[PET-OMat-S+D3(BJ) (machine-learned potential)] AlBiO3 (C2/m): unit cell volume = 242.7 Å³, number of atoms in the cell = 20
[r2SCAN+rVV10] BaAg4S3 (R-3c): unit cell volume (hexagonal axes) = 1168 Å³, number of atoms in the cell = 48
[r2SCAN] ScGaN2 (P3m1): unit cell volume (4 atoms) = 51.88 Å³
[r2SCAN] MgSiAs2 (magnesium silicon arsenide) (C222, orthorhombic): unit cell volume = 1306 Å³, number of formula units Z = 14
[Stillinger-Weber (force field)] CdHgSe2 (Cm, monoclinic): unit cell volume = 446.6 Å³, number of formula units Z = 4
[PBE0] Ga3AlP2As2 (R3m, rhombohedral): unit cell volume (hexagonal axes) = 518.5 Å³, number of formula units Z = 3
[AM05] Rb2SnBr4Cl2 (I4/mmm, tetragonal): unit cell volume = 623.9 Å³, number of formula units Z = 2
[WC] Mo (Im-3m): unit cell volume (2 atoms) = 30.83 Å³
[r2SCAN+U] Cu3SnTa3O11 (R-3c, rhombohedral): unit cell volume (hexagonal axes) = 1271 Å³, number of atoms in the cell = 108
[PBEsol] TiIrRh2 (P4/mmm): unit cell volume (Z = 1) = 55.33 Å³
[PBE] B1 zinc(II) oxide: unit cell volume = 82.06 Å³, number of formula units Z = 4, volume per atom = 10.26 Å³
[PBEsol] In3Cu5O4 (C2/m): unit cell volume (24 atoms) = 378.8 Å³
[TM] Y3Ga2InN6 (C2/m): unit cell volume (24 atoms) = 308.1 Å³, volume per atom = 12.84 Å³
[MACE-MPA-0 (machine-learned potential)] TaTiNbN3 (I4mm, tetragonal): unit cell volume = 125.5 Å³, number of formula units Z = 2
[r2SCAN+rVV10] KAlAs2S5 (C2, monoclinic): unit cell volume = 475.6 Å³, number of atoms in the cell = 18
[r2SCAN+U] La2VMoO6 (P21/c): unit cell volume = 256.8 Å³, number of formula units Z = 2, volume per atom = 12.84 Å³
[PBE] LaYAl2O6 (R32, rhombohedral): unit cell volume (hexagonal axes) = 323.7 Å³, number of atoms in the cell = 30
[revPBE] cubic zirconium mononitride: unit cell volume = 98.10 Å³, number of formula units Z = 4
[MACE-MPA-0+D3(BJ) (machine-learned potential)] tetragonal BTO: unit cell volume (Z = 1) = 65.19 Å³
[PBEsol] RbBiS2 (R-3m, rhombohedral): unit cell volume (hexagonal axes) = 336.3 Å³, number of atoms in the cell = 12
[GFN1-xTB (tight binding)] Ga3Al3As5P (P3m1, trigonal): unit cell volume (Z = 1) = 271.5 Å³, volume per atom = 22.62 Å³
[PBEsol] Cs2GeCl6 (cesium hexachlorogermanate) (Fm-3m, cubic): unit cell volume (36 atoms) = 1050 Å³
[PET-OMat-S (machine-learned potential)] Sn3As2Se6 (P-3, trigonal): unit cell volume (Z = 1) = 319.5 Å³
[PBEsol] 15R-zinc sulphide (R3m, rhombohedral): unit cell volume (hexagonal axes) = 577.2 Å³, number of formula units Z = 15, volume per atom = 19.24 Å³
[PET-OMAD-S (machine-learned potential)] ZrVSi4 (F222, orthorhombic): unit cell volume (Z = 4) = 345.7 Å³
[r2SCAN] Ba2LaOsO6 (C2/m): unit cell volume (20 atoms) = 316.2 Å³, volume per atom = 15.81 Å³
[r2SCAN] Ni2BeSi2 (P3m1, trigonal): unit cell volume = 56.70 Å³, number of formula units Z = 1
[r2SCAN+D4] Se (Pm-3m): unit cell volume = 21.96 Å³, number of atoms in the cell = 1
[PBE] Tl4SnS4 (P-43m): unit cell volume (Z = 1) = 279.8 Å³, volume per atom = 31.09 Å³
[PBEsol] Cd3Sb2 (Pn-3m, cubic): unit cell volume (Z = 2) = 302.2 Å³
[HSE06+D3] C8H14O6Se2 (P-1, triclinic): unit cell volume (Z = 1) = 282.5 Å³, volume per atom = 9.417 Å³
[PBEsol] MgY3N (Pm-3m): unit cell volume = 112.2 Å³, number of atoms in the cell = 5